formula & space group & functional & remark & result \\
\hline
Hf₁₂Os₉Ag₅ & Cmmm, No. 65 & DFT-r2SCAN & - & cell volume V 910.5 Å³; number of atoms in the cell 52; volume per atom 17.51 Å³ \\
YCu₂GeSi & I4mm, No. 107 & DFT-PBEsol & - & cell volume V 157.7 Å³; number of formula units Z 2 \\
In₂Te₅(II) & - & rVV10 & - & cell volume V 3007 Å³; number of atoms in the cell 84 \\
CdAlSiAs₃ & I-42d, No. 122 & DFT-HSE06 & - & cell volume V 1131 Å³; number of formula units Z 8 \\
AuAsSe & P2₁/c, No. 14 & r²SCAN+rVV10 & - & cell volume V 286.6 Å³; number of formula units Z 4 \\
Mg2Zn2CdO5 & Cm & DFT-PBEsol & - & cell volume V 252.4 Å³; number of formula units Z 2 \\
Hg₃AsS₄Cl & P6₃mc, No. 186 & B3LYP & it relaxed far from the starting structure & cell volume V 539.6 Å³; number of formula units Z 2 \\
Sr₃MnCrN₄ & C2, No. 5 & r²SCAN+rVV10 & - & cell volume V 549.7 Å³; number of formula units Z 4 \\
TiZrS₂Se₂ & P-3m1, No. 164 & SCAN+rVV10 & - & cell volume V 134.0 Å³; number of formula units Z 1 \\
RuPtNi₄ & C2/m, No. 12 & MACE-MPA-0 (machine-learned potential) & - & cell volume V (Z = 2) 148.6 Å³ \\
ilmenite-type MgGeO3 & R-3 & r²SCAN+rVV10 & - & cell volume V (hexagonal axes) 288.9 Å³; number of atoms in the cell 30 \\
Ti2NbZn3 & P4/mmm & r²SCAN+SOC & - & cell volume V 92.44 Å³; number of atoms in the cell 6; volume per atom 15.41 Å³ \\